First-principles data

Formula  Space group  Functional  Result
tetragonal LaMgAl₃ intermetallic  I4̄m2  r²SCAN  energy above hull 24 meV/atom; cohesive energy 3.64 eV/atom; states at Fermi level 0.38 per eV per atom; unenhanced Sommerfeld coefficient 4.50 mJ/(mol K²); density 3.61 g/cm³
orthorhombic BaCa₂Au₄ intermetallic  Immm  r²SCAN  energy above hull 2 meV/atom; cohesive energy 3.68 eV/atom; states at Fermi level 0.38 per eV per atom; unenhanced Sommerfeld coefficient 6.30 mJ/(mol K²); density 8.96 g/cm³; formation energy with spin-orbit coupling -0.827 eV/atom
tetragonal Sr₂Zn₄Ge₃Si  P4̄m2  r²SCAN  energy above hull 20 meV/atom; cohesive energy 2.97 eV/atom; states at Fermi level 0.20 per eV per atom; unenhanced Sommerfeld coefficient 4.8 mJ/(mol K²); density 5.70 g/cm³
rhombohedral Bi₆SbO₁₂  R3̄  r²SCAN  energy above hull 56 meV/atom; cohesive energy 3.93 eV/atom; states at Fermi level 0.49 per eV per atom; unenhanced Sommerfeld coefficient 22.0 mJ/(mol K²); density 8.98 g/cm³; formation energy with spin-orbit coupling -1.132 eV/atom
B11 ZrAg  -  r²SCAN  energy above hull 0.0 meV/atom; cohesive energy 4.40 eV/atom; states at Fermi level 0.55 per eV per atom; unenhanced Sommerfeld coefficient 2.58 mJ/(mol K²); density 8.26 g/cm³
BaScMg2  P4/mmm  r²SCAN  energy above hull 92 meV/atom; cohesive energy 2.35 eV/atom; states at Fermi level 0.84 per eV per atom; unenhanced Sommerfeld coefficient 7.88 mJ/(mol K²); density 3.11 g/cm³
orthorhombic Gd₃Zn₁₁ intermetallic  Immm  r²SCAN  energy above hull 0.0 meV/atom; cohesive energy 2.37 eV/atom; states at Fermi level 0.44 per eV per atom; unenhanced Sommerfeld coefficient 14.4 mJ/(mol K²); density 7.98 g/cm³
orthorhombic YMnS₃ (yttrium manganese sulfide)  Pnma  r²SCAN  energy above hull 82 meV/atom; cohesive energy 4.82 eV/atom; states at Fermi level 0.15 per eV per atom; unenhanced Sommerfeld coefficient 1.75 mJ/(mol K²); density 4.29 g/cm³
orthorhombic Hf₃CoB₇ (hafnium cobalt boride)  Cmcm  r²SCAN  energy above hull 94 meV/atom; cohesive energy 6.94 eV/atom; states at Fermi level 0.26 per eV per atom; unenhanced Sommerfeld coefficient 6.8 mJ/(mol K²); density 10.51 g/cm³; formation energy with spin-orbit coupling -0.833 eV/atom
cubic Ba₁₂Ga₃O₄ (barium gallium oxide)  Im3̄  r²SCAN+rVV10  energy above hull 23 meV/atom; cohesive energy 3.83 eV/atom; states at Fermi level 0.44 per eV per atom; unenhanced Sommerfeld coefficient 19.6 mJ/(mol K²); density 5.03 g/cm³
tetragonal RuRhPt₂ intermetallic  I4̄m2  r²SCAN  energy above hull 26 meV/atom; cohesive energy 5.79 eV/atom; states at Fermi level 1.05 per eV per atom; unenhanced Sommerfeld coefficient 9.88 mJ/(mol K²); density 17.12 g/cm³; formation energy with spin-orbit coupling -0.012 eV/atom
cubic MgZrMn₄ intermetallic  F4̄3m  r²SCAN  energy above hull 71 meV/atom; cohesive energy 3.40 eV/atom; states at Fermi level 0.69 per eV per atom; unenhanced Sommerfeld coefficient 9.78 mJ/(mol K²); density 5.62 g/cm³
tetragonal Y₂Pt₃GeSi₄  P4̄m2  r²SCAN  energy above hull 49 meV/atom; cohesive energy 5.74 eV/atom; states at Fermi level 0.28 per eV per atom; unenhanced Sommerfeld coefficient 6.6 mJ/(mol K²); density 9.04 g/cm³; formation energy with spin-orbit coupling -0.952 eV/atom
tetragonal MgHf₄Zn intermetallic  P4/mmm  r²SCAN  energy above hull 21 meV/atom; cohesive energy 4.85 eV/atom; states at Fermi level 0.72 per eV per atom; unenhanced Sommerfeld coefficient 10.26 mJ/(mol K²); density 10.6 g/cm³; formation energy with spin-orbit coupling -0.082 eV/atom
Sr2Zn3Si  Fmmm  r²SCAN  energy above hull 34 meV/atom; cohesive energy 2.46 eV/atom; states at Fermi level 0.39 per eV per atom; unenhanced Sommerfeld coefficient 5.52 mJ/(mol K²); density 4.53 g/cm³
orthorhombic La₂Co intermetallic  Pnma  r²SCAN  energy above hull 30 meV/atom; cohesive energy 4.23 eV/atom; states at Fermi level 0.84 per eV per atom; unenhanced Sommerfeld coefficient 5.94 mJ/(mol K²); density 7.03 g/cm³